Computed values

ScMnBi₂ (space group P3̄m1) was studied in r²SCAN, where its anisotropy field in r2SCAN equals 11.6 T, its magnetic hardness κ in r2SCAN equals 3.55, its bound on the energy product in r2SCAN equals 42 kJ/m³ and its magnetisation μ0M in r2SCAN equals 0.46 T.